Calculated properties

Q: What does PET-OMat-S (machine-learned potential) give for rutile germanium dioxide (space group P4$_{2}$/mnm, tetragonal)?
A: The conventional cell volume (6 atoms) is 58.57 Å³.

Task: estimate the r²SCAN result for TaNb2B4 (space group Immm).
Answer: conventional cell volume 145.6 Å³, number of formula units Z 2 and volume per atom 10.40 Å³

Q: What does PET-OMat-S (machine-learned potential) give for Al$_{4}$CoCu (space group P4/mmm, tetragonal)?
A: The conventional cell volume (6 atoms) is 93.96 Å³ and the volume per atom is 15.66 Å³.

Q: What does PET-OMat-S (machine-learned potential) give for Ca$_{2}$FeP$_{2}$Ru$_{3}$Si$_{2}$ (space group Ima2, orthorhombic)?
A: The conventional cell volume (Z = 4) is 645.9 Å³.

Q: What does r²SCAN give for YScS4 (space group P-1)?
A: The conventional cell volume (Z = 2) is 255.8 Å³ and the volume per atom is 21.32 Å³.

Q: What does PET-MAD-S 1.6 (machine-learned potential) give for Ge4SeTe3 (space group C2/m)?
A: The conventional cell volume is 409.2 Å³ and the number of formula units Z is 2.

Q: What does r²SCAN give for Fe$_{2}$Y$_{5}$ (space group C2/c, monoclinic)?
A: The conventional cell volume is 697.7 Å³ and the number of formula units Z is 4.

Task: estimate the r2SCAN+D3(BJ) result for ordered Ta$_{0.75}$Nb$_{0.25}$Se$_{2}$ (space group R3m, rhombohedral).
Answer: conventional cell volume (hexagonal axes, 36 atoms) 796.4 Å³